When MoOs3 in Pmmn is calculated with rev-vdW-DF2, the unit cell volume is 115.9 Å³ and the number of formula units Z is 2.